Compound	Space group	Method	Peak power factor with electrons at 600 K for 10 fs along the best axis [μW/(cm K²)]	Peak power factor with holes at 600 K for 10 fs along the best axis [μW/(cm K²)]	Conductivity mass with 10²⁰ electrons per cm³ at 600 K [mₑ]	Conductivity mass with 10²⁰ holes per cm³ at 600 K [mₑ]	Complexity factor with 10²⁰ electrons per cm³ at 600 K	Complexity factor with 10²⁰ holes per cm³ at 600 K
1T-SnSe2	P-3m1, trigonal	DFT (r2SCAN)	54.3	53.7	0.40	1.19	5.9	4.4